First-principles data

When V2S3 in R-3c (at 4 GPa) is calculated with r2SCAN meta-GGA, the volume per atom is 15 Å3/atom. When SnPuCuS3 in P2_1/m, No. 11 is calculated with r2SCAN meta-GGA, the volume per atom is 23 Å3/atom. We ran r2SCAN meta-GGA on TaBiCaO6 in P-31c, No. 163 and found that its zz component of the Ca electric-field-gradient tensor in its principal axis system is 0.40 ×10²¹ V/m², its EFG asymmetry parameter η at the Ca site is 0.00, its magnitude of e²qQ/h at the Ca site is 0.390 MHz, its highest Ca NQR frequency is 0.084 MHz, its zz component of the Bi electric-field-gradient tensor in its principal axis system is 10.1 ×10²¹ V/m² and its EFG asymmetry parameter η at the Bi site is 0.00. We ran r2SCAN meta-GGA on an isolated Si solute atom in RhZr6Te2 in P-62m, No. 189 (remark: it replaces Te) and found that its enthalpy of solution at saturation is 0.07 eV and its solute-induced volume change is -8.0 Å³ per solute atom. We ran r2SCAN+U on Cr4RbO8 in I4/m, No. 87 and found that its chromium 3d density of states at the Fermi energy per eV per chromium atom is 0.34 and its oxygen 2p density of states at the Fermi energy per eV per oxygen atom is 0.15. We ran HSE06 hybrid DFT on a pair made of a substitutional aluminum impurity at the silicon site and a substitutional lanthanum impurity at the zirconium site in ZrSiO4 in I4_1/amd, No. 141 (remark: Al_Si–La_Zr(+2) can rearrange into a lower defect; the host may rearrange around Al_Si–La_Zr(+2); shallow levels aren't counted) and found that its most positive stable charge state is 2 e. When rhombohedral RbDyS2 (11-20)/cubic Si (100), coincidence cell 3 is calculated with r2SCAN+rVV10 with HSE06 band edges (remark: 4f levels left out), the valence band offset ΔE_v (positive if lower in Si) is -2.32 eV and the conduction band offset ΔE_c (positive if lower in Si) is -0.296 eV. We ran r2SCAN meta-GGA on Cu7Ag in Fm-3m (remark: without LO-TO splitting) and found that its highest Γ-point phonon frequency is 265 cm-1.